DFT results

compound; symmetry; functional; result
tetragonal Ga₂MgS₄; I4̄; DFT (r2SCAN); "unit-cell volume 311.2 Å³; number of formula units Z 2; volume per atom 22.23 Å³"
trigonal Mo₂SSe₃; P3̄m1; PET-OMat-S+D3(BJ) (machine-learned potential); "unit-cell volume 230.1 Å³; number of formula units Z 2"
Sn2SSe; Pmm2; PET-OMAD-S (machine-learned potential); unit-cell volume (4 atoms) 100.7 Å³
rhombohedral HfFr₂Te₃O₁₂; R3̄m; DFT (r2SCAN); "unit-cell volume (hexagonal axes) 834.8 Å³; number of atoms in the cell 54; volume per atom 15.46 Å³"
monoclinic ZnHgCd₃STe₄; Cm; DFT (r2SCAN); "unit-cell volume 634.1 Å³; number of formula units Z 2; volume per atom 31.70 Å³"
tetragonal MgCu₂GeSe₄; I4̄; DFT (PBEsol); unit-cell volume (Z = 2) 355.8 Å³
triclinic CsReH₅P₃O₁₂; P1̄; DFT (r2SCAN); "unit-cell volume (Z = 2) 559.2 Å³; volume per atom 12.71 Å³"
tetragonal SnV₈; I4/mmm; DFT (r2SCAN); "unit-cell volume 256.3 Å³; number of atoms in the cell 18; volume per atom 14.24 Å³"